1. TiPdPt14 (P4/mmm): DFT (r2SCAN) ħω_p (intraband, unscreened) 5.10 eV, minimum unscreened plasma energy over polarizations 4.81 eV, plasmonic quality factor −ε1/ε2 at 633 nm 0.77, total solar absorptance of an opaque surface 23 %, T_vis of a 10 nm film 15 %, bandwidth of hyperbolic dispersion 0.00 eV
2. CsHSe (R3m), (11-20)-oriented surface, 11.2 Å thick layer: DFT (PBEsol) E_vac − E_CBM 1.65 eV